Crystal; Symmetry; System; Method; Result
BiGaSe3; P2_1/m, #11; -; r2SCAN+rVV10; lattice thermal conductivity along the most conductive direction at 300 K (BTE, r2SCAN) 4.20 W m⁻¹ K⁻¹
tungsten digermanide (WGe2); I4/mmm, #139; magnesium on the germanium site, 1 in 18; DFT (r2SCAN); energy of substitution 0.01 eV
MgAu2Al3; Pmc21; -; DFT (r2SCAN); "N_5d(E_F) of Au in states/(eV·Au atom) 0.064; N_3p(E_F) of Al in states/(eV·Al atom) 0.27"
Ta3AuN; Cmcm; -; DFT (r2SCAN); average interband ε₂ between 800 and 2500 nm 39
ordered In0.5Ga0.5Sb; P3m1, #156; -; DFT (PBEsol); "C44 19.58 GPa; Poisson's ratio from the Hill-averaged bulk and shear moduli 0.280; empirically estimated Vickers hardness 3.589 GPa; isotropic aggregate V_P 3.714 km s⁻¹; polycrystalline transverse sound velocity 2.055 km s⁻¹; elastic-constant Debye temperature T_D 215.7 K"
Rb2PtAs2; Cmcm, #63; -; r2SCAN+rVV10; net spin moment 0.00 μB per atom
defect chalcopyrite CdGa2Te4; I-4; -; r2SCAN+rVV10; elastic stiffness C16 0.2 GPa
PdV2O6; C2/c, #15; at 300 K; DFT (r2SCAN); "lattice thermal conductivity along the a axis within a single 100 nm grain 3.6 W m⁻¹ K⁻¹; b-axis lattice thermal conductivity of a single 100 nm grain 2.5 W m⁻¹ K⁻¹; κ_L ∥ c (within one 100 nm grain) 3.7 W m⁻¹ K⁻¹"
Ba2DyNbO6; Fm-3m; -; DFT (r2SCAN); "average QTAIM atomic volume of Ba 23.1 Å^3; average QTAIM atomic volume of Dy 12.8 Å^3; average QTAIM atomic volume of Nb 8.7 Å^3; average QTAIM atomic volume of O 14.0 Å^3"
LuNi; Pnma, #62; -; MACE-MPA-0 (machine-learned potential); V/N 18.8 Å3/atom
La3Ag2Zn2Si4; Immm; -; DFT (r2SCAN); "real relative permittivity (n² − k²) at 633 nm 8.0; imaginary part of the dielectric constant at a wavelength of 633 nm 21"
MgRuIrSn; F-43m; Sb substituting for Sn, 25% Sb; DFT (PBEsol); DOS within ~0.4 eV of E_F 0.296 states/eV per atom